MnO (manganous oxide) (Cccm) by r2SCAN+U → unit-cell volume 97.60 Å³, number of formula units Z 4
MnOs2 (Cmcm) by DFT-r2SCAN → unit-cell volume (Z = 4) 162.1 Å³, volume per atom 13.51 Å³
Cu2GeHgSSe3 (Cm) by DFT-HSE06 → unit-cell volume (16 atoms) 361.4 Å³
wurtzite zinc monoxide (P63mc) by DFT-r2SCAN → unit-cell volume 47.24 Å³, number of atoms in the cell 4, volume per atom 11.81 Å³
YFeO3 (YFO) (Pm-3m) by CHGNet 0.3.0 (machine-learned potential) → unit-cell volume 58.61 Å³, number of atoms in the cell 5
GaAl3As2Sb2 (Cm) by DFT-r2SCAN → unit-cell volume 415.4 Å³, number of atoms in the cell 16
Cd5Se2Te4Zn (Cm) by DFT-r2SCAN → unit-cell volume 765.2 Å³, number of formula units Z 2
orthorhombic dicobalt silicide by PBE+D3 → unit-cell volume (12 atoms) 123.4 Å³, volume per atom 10.28 Å³